First-principles data

PET-OMAD-S (machine-learned potential) predicts that Al2As5BGa2 (R3m, #160) has a cell volume V (hexagonal axes, 30 atoms) of 628.6 Å³.

vdW-DF3-opt1 gives BaSbSc (P4/nmm, #129) a cell volume (Z = 2) of 190.1 Å³ and a volume per atom of 31.69 Å³.

DFT (r2SCAN) predicts that Mn2Ni5Ge (Pbam) has a volume of the unit cell of 186.1 Å³ and a number of atoms in the cell of 16.

HISS predicts that LuSbTeY (C2/m, #12) has a volume of the conventional unit cell of 457.4 Å³ and a number of atoms in the cell of 16.

DFT-PBEsol gives C3Sn2Zr5 (R-3m, #166) a conventional cell volume (hexagonal axes) of 498.9 Å³ and a number of atoms in the cell of 30.

PET-OMAD-S (machine-learned potential) predicts that Ba2O6SnZr (I4/m, #87) has a cell volume V of 286.1 Å³ and a number of formula units Z of 2.

TM gives Mg2SnGeO6 (R3) (remark: doubtful: the cell isn't fully relaxed) a unit cell volume (hexagonal axes) of 315.8 Å³, a number of atoms in the cell of 30 and a volume per atom of 10.53 Å³.

r2SCAN+rVV10 predicts that K2BaCdP2 (Pmc21) has a volume of the conventional unit cell of 339.0 Å³, a number of atoms in the cell of 12 and a volume per atom of 28.25 Å³.

r2SCAN+rVV10 gives Ag2Cl8InPb (P2/m, #10) a unit cell volume (Z = 1) of 312.0 Å³.

DFT (r2SCAN) gives La8Cu2Ag (C2/m) a unit cell volume (22 atoms) of 675.8 Å³ and a volume per atom of 30.72 Å³.

DFT (r2SCAN) gives Au2BaSi (P63/mmc, #194) a unit cell volume of 197.5 Å³ and a number of formula units Z of 2.

r2SCAN+rVV10 predicts that Ir3Ru2Sb5Te5 (Pc, #7) has a volume of the unit cell of 668.1 Å³ and a number of atoms in the cell of 30.